Computed values

* HgSb<sub>4</sub>Se<sub>7</sub> in P-3m1: r²SCAN+rVV10 closest Sb–Se contact distance 2.79 Å, closest Hg–Se contact distance 2.84 Å
* C<sub>2</sub>H<sub>10</sub>Ce<sub>2</sub>F<sub>10</sub>N<sub>2</sub> in C2/c, electrons: r²SCAN + spin-orbit coupling (remark: The electrons are so heavy that they may hop rather than move in bands, which the calculation assumes) S at carrier concentration 1e+18 cm⁻³ and T = 300 K -827 uV/K, S at carrier concentration 1e+19 cm⁻³ and T = 300 K -628 uV/K, S at carrier concentration 1e+20 cm⁻³ and T = 300 K -430 uV/K, S at carrier concentration 1e+21 cm⁻³ and T = 300 K -231 uV/K